Simulation summary

BaCsSb in Pnma, #62 by r2SCAN+rVV10 => total spin moment per formula unit 0.00 μB
Fe$_{7}$MoP$_{8}$Se$_{8}$ in P1, #1 by r2SCAN (remark: the magnetic order is undecided) => total spin moment per formula unit 2.00 μB
Mo3Co2Ni in P-6m2 by r2SCAN (remark: another spin order may be lower) => total spin moment per formula unit 2.04 μB
Mg$_{2}$OS in Pmmn, #59 by r2SCAN => total spin moment per formula unit 0.00 μB
O$_{4}$TaTi in P2/c, #13 by MN15-L => total spin moment per formula unit 1.00 μB
Mo$_{2}$S$_{3}$Se$_{3}$V in P3m1, #156 by LAK (remark: another spin order may be lower) => total spin moment per formula unit 0.91 μB
Mg$_{2}$O$_{24}$S$_{6}$SnTi in R3, #146 by r2SCANh => total spin moment per formula unit 0.00 μB
CuS$_{4}$TiZr in Imma, #74 by r2SCAN => total spin moment per formula unit 0.72 μB
Ge$_{3}$O$_{8}$Si in P3$_{2}$21, #154 by r2SCAN => total spin moment per formula unit 0.00 μB
β-B2O3 in Cmc21 by r2SCAN+rVV10 => total spin moment per formula unit 0.00 μB
Al$_{2}$CuSiTe$_{6}$ in C2, #5 by r2SCAN+rVV10 => total spin moment per formula unit 0.00 μB
AlZr3N2 in P63/mmc by r2SCAN+rVV10 => total spin moment per formula unit 0.00 μB
HgNaTi in P$\bar{1}$, #2 by r2SCAN => total spin moment per formula unit 0.00 μB
Cu$_{4}$Ni$_{7}$Sb$_{5}$Sn$_{3}$ in Amm2, #38 by r2SCAN => total spin moment per formula unit 0.00 μB
Cs2Zn3N2S in Cm by r2SCAN => total spin moment per formula unit 0.00 μB
O$_{6}$Pb$_{2}$SnTi in P4mm, #99 by HSE06 => total spin moment per formula unit 0.00 μB
CaPbMnCl6 in P-31c by r2SCAN+U+rVV10 => total spin moment per formula unit 0.00 μB
Ba$_{8}$FeGa$_{3}$Se$_{4}$ in Cm, #8 by r2SCAN (remark: another spin order may be lower) => total spin moment per formula unit 2.60 μB
Bi$_{2}$Po$_{3}$ in R$\bar{3}$m, #166 by r2SCAN+rVV10 => total spin moment per formula unit 0.00 μB
KLi$_{2}$O$_{4}$Ta in Ama2, #40 by r2SCAN => total spin moment per formula unit 0.00 μB
Ni$_{5}$Y in P6/mmm, #191 by PBE => total spin moment per formula unit 0.96 μB
Ga$_{4}$LaMn in Pmma, #51 by r2SCAN => total spin moment per formula unit 0.00 μB
Hg$_{2}$K$_{2}$SSb$_{2}$Te$_{5}$ in Pmn2$_{1}$, #31 by r2SCANh => total spin moment per formula unit 0.00 μB
Cl$_{4}$MgRb$_{2}$ in I4/mmm, #139 by r2SCAN+rVV10 => total spin moment per formula unit 0.00 μB